Simulation summary

According to DFT (r2SCAN), ScW6Mo5 (Immm) has a volume of the unit cell (Z = 2) of 383.8 Å³.

According to PW91, MgZnO2 (P-4m2) has a conventional cell volume of 49.30 Å³, a number of formula units Z of 1 and a volume per atom of 12.32 Å³.